formula; symmetry; theory; result
tetragonal Er5Pt3; I4/mcm; DFT-r2SCAN; "cell volume 727.7 Å³; number of atoms in the cell 32"
Ti2ON2; P1; DFT-HSE06; "cell volume 414.4 Å³; number of formula units Z 8"
monoclinic K2ThPbSeS3; Pm; DFT-HSE06; "cell volume V 236.3 Å³; number of atoms in the cell 8; volume per atom 29.54 Å³"
orthorhombic CoPtSn8; C222; PET-OMat-S (machine-learned potential); "cell volume V 474.2 Å³; number of atoms in the cell 20"
orthorhombic FeCoPtNi5; Pmm2; DFT-PBEsol; "unit cell volume 89.24 Å³; number of formula units Z 1; volume per atom 11.16 Å³"
tetragonal Ba2CrMn2P2O2; I-4m2; DFT-r2SCAN; "conventional cell volume 329.9 Å³; number of atoms in the cell 18"
Sc18C2O6N9H; Pmmm; DFT-r2SCAN; "volume of the conventional unit cell (Z = 1) 411.1 Å³; volume per atom 11.42 Å³"
monoclinic Na4NiFe2O6; C2/m; PBE+U; unit cell volume (26 atoms) 363.5 Å³
trigonal MnHfN2; P3m1; DFT (LDA); cell volume V (Z = 1) 41.82 Å³
monoclinic TiV6Mn2; C2/m; DFT-r2SCAN; "cell volume V 231.1 Å³; number of formula units Z 2"
rhombohedral Ba3TaNbO8; R3m; r²SCAN+D3(BJ)-ATM; "volume of the unit cell (hexagonal axes, Z = 3) 674.1 Å³; volume per atom 17.28 Å³"
monoclinic Sr2Ag2F7; C2/m; DFT-r2SCAN; "volume of the unit cell 454.5 Å³; number of atoms in the cell 22"
monoclinic TeCrO6; Pm; LDA+U; unit cell volume (Z = 1) 106.8 Å³
rhombohedral KLuTe2; R-3m; DFT-r2SCAN; "cell volume (hexagonal axes) 413.4 Å³; number of atoms in the cell 12; volume per atom 34.45 Å³"
rhombohedral InAl3BP5; R3m; DFT (LDA); "unit cell volume (hexagonal axes, Z = 3) 575.7 Å³; volume per atom 19.19 Å³"
cubic ordered Rb0.5Na0.5; Pm-3m; PBEsol+D3(BJ); "cell volume 107.1 Å³; number of atoms in the cell 2"
tetragonal Cs2CaH4; I4/mmm; r²SCAN+rVV10; volume of the conventional unit cell (Z = 2) 318.1 Å³
hexagonal Zr4Ga3; P6/mmm; DFT-r2SCAN; unit-cell volume (7 atoms) 133.9 Å³
tetragonal BaCuBi; I41md; DFT-PBEsol; "volume of the unit cell 354.1 Å³; number of formula units Z 4"
RuN2; Pnnm; DFT-r2SCAN; unit cell volume (Z = 2) 53.86 Å³
tetragonal Ni9Ga7; I4/mmm; DFT-r2SCAN; "cell volume V 376.3 Å³; number of atoms in the cell 32"
cubic MgHfPtPd; F-43m; DFT-PBEsol; "cell volume 267.1 Å³; number of formula units Z 4"
rhombohedral LuTlSe2; R-3m; optB88-vdW; volume of the conventional unit cell (hexagonal axes, 12 atoms) 340.7 Å³
orthorhombic FeVO4; Cmmm; MACE-MPA-0 (machine-learned potential); "cell volume 126.5 Å³; number of atoms in the cell 12; volume per atom 10.54 Å³"
tetragonal Sr2ZrTiO6; I4/m; rigid-ion Morse (force field); "conventional cell volume 262.0 Å³; number of formula units Z 2"
monoclinic ordered In0.5Al0.5Cl2; P21/c; DFT-r2SCAN; unit cell volume (24 atoms) 715.9 Å³
In3AlP4; P3m1; GFN1-xTB (tight binding); "unit cell volume 201.3 Å³; number of formula units Z 1; volume per atom 25.17 Å³"
triclinic C14H18O2; P-1; r²SCAN+rVV10; "volume of the unit cell 553.5 Å³; number of formula units Z 2; volume per atom 8.140 Å³"
Zn2SnSiN4; I-4; mBEEF; "volume of the unit cell 190.0 Å³; number of atoms in the cell 16"
cubic GeS2; Fd-3m; DFT-r2SCAN; cell volume (48 atoms) 937.7 Å³
tetragonal Na3MgP; P4/nmm; DFT-r2SCAN; "unit-cell volume (Z = 6) 837.6 Å³; volume per atom 27.92 Å³"
tetragonal La3Al2; P42/mnm; DFT-r2SCAN; "volume of the conventional unit cell 602.0 Å³; number of formula units Z 4"